{"compound": "Ag3Au5", "space_group": "Amm2, orthorhombic", "method": "PBEsol", "unit cell volume (16 atoms) [Å³]": 270.0, "volume per atom [Å³]": 16.87}
{"compound": "NbFe3", "space_group": "Fm-3m, cubic", "method": "r2SCAN", "unit cell volume [Å³]": 208.5, "number of formula units Z": 4}